[r2SCAN+rVV10] non-crystalline Ge–Se–S (40 at.% Ge, 39 at.% Se and 21 at.% S) (remark: a learned potential made the glass): density = 4.07 g/cm³
[DFT (r2SCAN)] W2FeB2 [Immm, orthorhombic]: permittivity at 633 nm (ε1) = 1.4, permittivity at 633 nm (ε2) = 28
[r2SCAN+U] La3TiO6 [Cmc21, orthorhombic]: mean electron effective mass = 2.00 m_e
[r2SCAN+U] Rb2NiPdCl6 [Fm-3m]: mean Bader basin volume (Rb) = 26.2 Å³, mean Bader basin volume (Ni) = 10.2 Å³, mean Bader basin volume (Pd) = 15.4 Å³, mean Bader basin volume (Cl) = 27.0 Å³
[PET-MAD-S 1.6 (machine-learned potential)] BaGaAlS4 [P4/nbm, tetragonal]: lowest optical phonon at the zone centre (negative if imaginary) = 45.87 cm⁻¹, mean lattice thermal conductivity at 300 K = 3.526 W/(m K), lattice thermal conductivity across the c axis at 300 K = 2.008 W/(m K), lattice thermal conductivity along the c axis at 300 K = 6.561 W/(m K), mean lattice thermal conductivity at 300 K with a single isotope of each element = 3.561 W/(m K)
[DFT (r2SCAN)] β-PtO2 [Pnnm], (110) surface, ending in O over O and 2 Pt: tensile surface stress averaged over directions = 1.7 N/m
[DFT (PBEsol)] Zr7TiNi8BAs7 [Pm]: shear modulus = 83 GPa, Young's modulus = 216 GPa
[hybrid DFT (HSE06)] ordered Ca5N2Se0.5S1.5 [P1, triclinic]: volume = 21.0 Å³/atom